{"compound": "Cs2Ni3S4", "space_group": "P63/mmc", "system": "temp. 600 K", "method": "r2SCAN+rVV10", "median phonon MFP for thermal transport [nm]": 12, "median group velocity of heat-carrying phonons [km s⁻¹]": 2.1, "median phonon lifetime (heat-carrying modes) [ps]": 5.1}